Computed values

Crystal	Symmetry	Theory	Result
VSb2	No. 140	DFT (r2SCAN)	cell volume V (Z = 4) 256.7 Å³
Sc2Ir3Ga5	Cmc21	DFT (r2SCAN)	unit cell volume (Z = 4) 664.4 Å³
Sc2TaNbO8	P1	DFT-PBEsol	unit cell volume 279.7 Å³; number of atoms in the cell 24; volume per atom 11.65 Å³
K2AgU3S8	Cm	r2SCAN+rVV10	unit cell volume (Z = 2) 809.5 Å³
AgAlSiSe4	I-4	MACE-MPA-0 (machine-learned potential)	cell volume V (14 atoms) 356.7 Å³
RhPt2B	Pmmn	SevenNet-l3i5 (machine-learned potential)	cell volume 109.0 Å³; number of atoms in the cell 8; volume per atom 13.62 Å³
Cr5B4	Pnma	DFT (r2SCAN)	cell volume V 319.7 Å³; number of atoms in the cell 36
Sr2PtAl	No. 160	HISS+SOC	volume of the unit cell (hexagonal axes, 12 atoms) 410.7 Å³